According to r2SCAN meta-GGA, AcTiAsO2 [Cmcm] has a solar absorptance αs (opaque) of 66 %, a light transmittance τv of a 10 nm layer of 50 %, a width of the energy range where the principal components of Re ε differ in sign of 0.00 eV and an average imaginary part of the interband relative permittivity (800–2500 nm) of 8.7. At the r2SCAN meta-GGA level, CaY2As2 [P4/mbm] shows a solar absorptance αs (opaque) of 61 %, a light transmittance τv of a 10 nm layer of 38 %, a width of the energy range where the principal components of Re ε differ in sign of 0.00 eV and an average imaginary part of the interband relative permittivity (800–2500 nm) of 15. At the r2SCAN+rVV10 level, AsP [P2/m] shows a solar absorptance αs (opaque) of 60 %, a light transmittance τv of a 10 nm layer of 35 %, a width of the energy range where the principal components of Re ε differ in sign of 0.00 eV and an average imaginary part of the interband relative permittivity (800–2500 nm) of 4.1. At the r2SCAN meta-GGA level, Ti2TeS2 [P21/m] shows a solar absorptance αs (opaque) of 55 %, a light transmittance τv of a 10 nm layer of 41 %, a width of the energy range where the principal components of Re ε differ in sign of 0.00 eV and an average imaginary part of the interband relative permittivity (800–2500 nm) of 29. According to r2SCAN meta-GGA, ordered ZrSb0.5As0.5 [R3m] has a solar absorptance αs (opaque) of 47 %, a light transmittance τv of a 10 nm layer of 24 %, a width of the energy range where the principal components of Re ε differ in sign of 0.00 eV and an average imaginary part of the interband relative permittivity (800–2500 nm) of 38. According to r2SCAN+U, CoO2 [Pnnm] has a solar absorptance αs (opaque) of 64 %, a light transmittance τv of a 10 nm layer of 55 %, a width of the energy range where the principal components of Re ε differ in sign of 0.00 eV and an average imaginary part of the interband relative permittivity (800–2500 nm) of 12. According to r2SCAN meta-GGA, CaIn2N2 [R-3m] has a solar absorptance αs (opaque) of 65 %, a light transmittance τv of a 10 nm layer of 44 %, a width of the energy range where the principal components of Re ε differ in sign of 0.00 eV and an average imaginary part of the interband relative permittivity (800–2500 nm) of 6.0. At the r2SCAN+rVV10 level, Cu2ZrTe3 [P21/m] shows a solar absorptance αs (opaque) of 63 %, a light transmittance τv of a 10 nm layer of 34 %, a width of the energy range where the principal components of Re ε differ in sign of 0.00 eV and an average imaginary part of the interband relative permittivity (800–2500 nm) of 5.3. According to r2SCAN meta-GGA, Sr2ZnGe3 [P63/mmc] has a solar absorptance αs (opaque) of 54 %, a light transmittance τv of a 10 nm layer of 22 %, a width of the energy range where the principal components of Re ε differ in sign of 0.00 eV and an average imaginary part of the interband relative permittivity (800–2500 nm) of 8.7. According to r2SCAN+rVV10, Sc4NIBr4 [C2/m] has a solar absorptance αs (opaque) of 68 %, a light transmittance τv of a 10 nm layer of 59 %, a width of the energy range where the principal components of Re ε differ in sign of 0.33 eV and an average imaginary part of the interband relative permittivity (800–2500 nm) of 5.7. At the r2SCAN meta-GGA level, Ca2MgSi2 [C2/m] shows a solar absorptance αs (opaque) of 56 %, a light transmittance τv of a 10 nm layer of 25 %, a width of the energy range where the principal components of Re ε differ in sign of 0.00 eV and an average imaginary part of the interband relative permittivity (800–2500 nm) of 8.7.